Computed values

Task: estimate the r²SCAN result for IrAl5 (Pmmm).
Answer: unit cell volume (Z = 1) 89.41 Å³

Task: estimate the PBEsol result for Cd2Sn2ZnSe5 (R3m).
Answer: unit cell volume (hexagonal axes) 878.2 Å³ and number of formula units Z 3

Q: What does PBE+D3(BJ) give for ScBP2 (P-3m1)?
A: The unit cell volume is 110.7 Å³ and the number of formula units Z is 2.

Task: estimate the HISS result for WMoRu3Ir3 (Amm2).
Answer: unit cell volume 220.7 Å³ and number of atoms in the cell 16

Task: estimate the HSE06 result for NiTi2O5 (Cmcm).
Answer: unit cell volume 358.7 Å³ and number of formula units Z 4

Task: estimate the r²SCAN result for Hf2ReCo (Fm-3m).
Answer: unit cell volume (16 atoms) 266.6 Å³

Q: What does r2SCAN+U give for KFeBP2O8(OH) (P21/c)?
A: The unit cell volume (Z = 4) is 725.4 Å³ and the volume per atom is 12.09 Å³.

Task: estimate the LDA result for Ni2AgSn (Fm-3m).
Answer: unit cell volume 220.0 Å³ and number of formula units Z 4

Task: estimate the r²SCAN result for CuSi2BAs4 (I-4).
Answer: unit cell volume (Z = 2) 298.1 Å³ and volume per atom 18.63 Å³

Q: What does r²SCAN give for AlN (P42/mnm)?
A: The unit cell volume (Z = 4) is 86.64 Å³ and the volume per atom is 10.83 Å³.

Q: What does r²SCAN give for Ru4Cu3Ag2 (Imm2)?
A: The unit cell volume (Z = 2) is 247.0 Å³.

Task: estimate the r²SCAN result for LaNdAl6 (P-6m2).
Answer: unit cell volume (8 atoms) 174.1 Å³

Task: estimate the r²SCAN result for SrRhCu3 (Cmcm).
Answer: unit cell volume 340.6 Å³ and number of atoms in the cell 20

Q: What does PET-MAD-S 1.6 (machine-learned potential) give for SrAsF (Cmcm)?
A: The unit cell volume is 249.1 Å³, the number of atoms in the cell is 12 and the volume per atom is 20.76 Å³.

Q: What does r²SCAN give for SrPd3Be2 (P6/mmm)?
A: The unit cell volume is 94.02 Å³, the number of atoms in the cell is 6 and the volume per atom is 15.67 Å³.

Task: estimate the vdW-DF3-opt1 result for AlB3N2As2 (P-6m2).
Answer: unit cell volume 118.6 Å³ and number of formula units Z 1